[HSE06+BSE] IrMgCsCl₆ (P312): energy of the lowest bright exciton = 3.134 eV
[G0W0+BSE] barium hexafluoronickelate(IV) (R3̄): energy of the lowest bright exciton = 3.187 eV
[HSE06+BSE] hexagonal boron nitride, pressurized to 4 GPa (remark: doubtful: the step to a band edge, which was taken from another method's bands, may not hold here): energy of the lowest bright exciton = 5.326 eV
[HSE06+BSE] PtRbO₆I (P312): energy of the lowest bright exciton = 3.234 eV